DFT results

With r2SCAN meta-GGA, we obtain for MnRuPtGa (space group R3m) a net magnetic moment of 0.00 μB per formula unit.
Calculations on ScPtCo4 (space group F-43m) with r²SCAN+rVV10 (remark: another spin order may be lower) yield a net magnetic moment of 6.87 μB per formula unit.
With r2SCAN meta-GGA, we obtain for Na4Cu6O5 (space group P-62c) a net magnetic moment of 0.00 μB per formula unit.
Calculations on RbCuHfS3 (space group Cmcm) with r2SCAN meta-GGA yield a net magnetic moment of 0.00 μB per formula unit.